Formula & Space group & Theory & Constant-volume heat capacity at 50 K [J/(mol K)] & Constant-volume heat capacity at 100 K [J/(mol K)] & Constant-volume heat capacity at 200 K [J/(mol K)] & Constant-volume heat capacity at 298 K [J/(mol K)] & Constant-volume heat capacity at 600 K [J/(mol K)] & Constant-volume heat capacity at 1000 K [J/(mol K)] & experiment \\
\hline
CuMnO2 & C2/m & r²SCAN+U & 15.6 & 34.8 & 62.4 & 77.6 & 92.8 & 97.2 & - \\
cubic BaO$_{3}$Sn & - & r²SCAN & 20.5 & 53.0 & 87.5 & 103.0 & 118.0 & 122.0 & - \\
MnIn2F8 & C2/m & r²SCAN+U & 52 & 121 & 202 & 235 & 263 & 271 & - \\
tetragonal CaGeO$_{3}$ & I4$_{1}$/a, no. 88 & r²SCAN & 9.5 & 34.5 & 73.0 & 93.0 & 114.5 & 121.0 & - \\
cubic PRhS & P2$_{1}$3, no. 198 & r²SCAN & 5.1 & 22.8 & 50.4 & 61.8 & 71.1 & 73.5 & - \\
tetragonal AlBiCo$_{2}$Nb$_{2}$ & I$\bar{4}$2d, no. 122 & r²SCAN & 27.0 & 76.8 & 122.4 & 136.2 & 146.4 & 148.2 & - \\
monoclinic BaO$_{3}$Ti & P2$_{1}$/m, no. 11 & r²SCAN & 25.0 & 49.0 & 80.0 & 97.0 & 116.0 & 121.5 & BaO3Ti (P4mm): heat capacity = 24.49 cal/(mol K) (298 K) \\
orthorhombic Sr2Si & Pnma & r²SCAN & 32.1 & 55.8 & 69.0 & 72.0 & 74.1 & 74.7 & - \\
rhombohedral Au$_{3}$Bi$_{2}$FrK$_{2}$ & R$\bar{3}$m, no. 166 & r²SCAN+rVV10 & 137.6 & 178.4 & 193.6 & 196.8 & 199.2 & 199.2 & - \\
orthorhombic CuO$_{6}$Pt$_{2}$Rh & Cmmm, no. 65 & r²SCAN & 28 & 76 & 145 & 185 & 229 & 242 & - \\
sigma-phase AlTa$_{2}$ & - & r²SCAN & 20.1 & 43.5 & 62.7 & 68.7 & 73.2 & 74.1 & - \\
tetragonal CdF$_{8}$Li$_{2}$Zr & I$\bar{4}$, no. 82 & r²SCAN & 38 & 106 & 204 & 247 & 284 & 294 & - \\
tetragonal AsCoLi & P4/nmm, no. 129 & r²SCAN & 11.7 & 34.8 & 59.4 & 67.2 & 72.9 & 74.1 & - \\
monoclinic Ca$_{2}$LaNbO$_{6}$ & Pc, no. 7 & r²SCAN & 34 & 90 & 165 & 201 & 235 & 244 & - \\
orthorhombic Cs$_{2}$NaSb$_{2}$Y & Ibam, no. 72 & r²SCAN+rVV10 & 88.8 & 126.0 & 142.8 & 146.4 & 148.8 & 149.4 & - \\
Cu3Au-type Ir$_{3}$Ta & - & r²SCAN & 29.2 & 69.6 & 90.8 & 95.6 & 98.8 & 99.2 & - \\
rhombohedral O$_{24}$P$_{6}$Ti$_{3}$W & R3, no. 146 & r²SCAN & 78 & 204 & 411 & 541 & 724 & 799 & - \\
trigonal Mn$_{2}$Na$_{14}$O$_{9}$ & P$\bar{3}$, no. 147 & r²SCAN+U & 78 & 262 & 470 & 545 & 602 & 615 & - \\
orthorhombic Ca$_{5}$P$_{6}$Sn$_{2}$ & Pbam, no. 55 & r²SCAN & 74 & 185 & 274 & 299 & 317 & 322 & - \\
monoclinic O$_{6}$Sr$_{3}$Te & P2$_{1}$/c, no. 14 & r²SCAN & 43 & 99 & 166 & 200 & 234 & 244 & - \\
CrRhGeO6 & P42nm & r²SCAN+U & 9.0 & 43.2 & 113.4 & 156.6 & 203.4 & 216.0 & - \\
orthorhombic BaGe$_{4}$Rh$_{2}$S$_{6}$ & Pbca, no. 61 & r²SCAN & 64 & 164 & 261 & 292 & 316 & 321 & - \\
triclinic O$_{12}$S$_{3}$V & P$\bar{1}$, no. 2 & r²SCAN+rVV10 & 51 & 114 & 202 & 258 & 341 & 374 & - \\
orthorhombic Ca$_{2}$GeO$_{4}$ & Pnma, no. 62 & r²SCAN & 16.8 & 54.6 & 107.8 & 134.4 & 161.7 & 169.4 & - \\